PBE+U gives orthorhombic Dy5Eu5Ge6 in Amm2 a conventional cell volume of 901.1 Å³ and a number of atoms in the cell of 32. r2SCAN gives rhombohedral CuGeAsS in R3m a volume of the unit cell (hexagonal axes, 12 atoms) of 240.6 Å³. PBEsol predicts that orthorhombic Sn3Ge4Si3 in Imm2 has a unit cell volume (20 atoms) of 504.2 Å³. PBEsol predicts that trigonal In3PBi2 in P3m1 has a unit cell volume of 200.7 Å³ and a number of formula units Z of 1. r2SCAN gives Nb2VW3Mo6 in Immm a volume of the unit cell of 379.9 Å³, a number of atoms in the cell of 24 and a volume per atom of 15.83 Å³. PET-MAD-S 1.6 (machine-learned potential) gives Sn in R-3m (remark: doubtful: it relaxed to a cell whose proportions differ from the given one's by over 8%) a unit cell volume (hexagonal axes, 3 atoms) of 85.86 Å³ and a volume per atom of 28.62 Å³. r²SCAN+rVV10 gives rhombohedral InGaF6 in R-3 a volume of the unit cell (hexagonal axes) of 298.3 Å³ and a number of formula units Z of 3. PET-MAD-S 1.6 (machine-learned potential) predicts that rhombohedral KCa2InI6 in R3 has a volume of the conventional unit cell (hexagonal axes, 30 atoms) of 1310 Å³ and a volume per atom of 43.67 Å³. SevenNet-l3i5 (machine-learned potential) predicts that orthorhombic WGeSi in Cmmm has a volume of the unit cell of 174.4 Å³ and a number of atoms in the cell of 12. PBE gives orthorhombic HfCr8B12 in Immm a cell volume (42 atoms) of 352.0 Å³. PET-MAD-S 1.6 (machine-learned potential) gives tetragonal PbGeTe6 in P4/mmm a unit cell volume (Z = 1) of 255.6 Å³ and a volume per atom of 31.94 Å³. PW91 predicts that hcp Zn in P63/mmc has a unit cell volume of 28.96 Å³ and a number of atoms in the cell of 2. r2SCAN predicts that monoclinic Zn2GeSiN4 in P21 has a unit cell volume (16 atoms) of 173.3 Å³ and a volume per atom of 10.83 Å³. optPBE-vdW predicts that orthorhombic Pt10CuNi in Imm2 (remark: doubtful) has a cell volume (24 atoms) of 368.4 Å³. r2SCAN gives LiCrSe in P4/nmm a volume of the unit cell (Z = 2) of 109.2 Å³. PBEsol predicts that Pt4SiGe3 in Pm (remark: doubtful: it relaxed to a cell whose proportions differ from the given one's by over 8%) has a volume of the conventional unit cell of 141.5 Å³ and a number of formula units Z of 1. PET-MAD-S 1.6 (machine-learned potential) predicts that monoclinic Zr2NbCN2 in Cm has a conventional cell volume of 307.0 Å³ and a number of atoms in the cell of 24. r2SCAN predicts that tetragonal BaNi2Sb2 in I4/mmm has a cell volume of 229.6 Å³ and a number of formula units Z of 2. r²SCAN+U gives monoclinic Ho2NiB4O10 in P21/c a unit cell volume (34 atoms) of 302.6 Å³. LDA gives orthorhombic CaO3 in Aea2 a unit cell volume (Z = 4) of 181.1 Å³ and a volume per atom of 11.32 Å³. PBEsol predicts that tetragonal PdCu4 in P42/m has a volume of the conventional unit cell of 241.4 Å³, a number of formula units Z of 4 and a volume per atom of 12.07 Å³. SCAN predicts that rhombohedral AlAs in R-3m has a unit cell volume (hexagonal axes) of 108.6 Å³ and a number of atoms in the cell of 6. MS1 predicts that rhombohedral SiSn in R3m has a volume of the conventional unit cell (hexagonal axes) of 1149 Å³, a number of formula units Z of 21 and a volume per atom of 27.35 Å³. r²SCAN+rVV10 gives NaAlSiO4 in Pca21 a unit cell volume (Z = 8) of 723.5 Å³.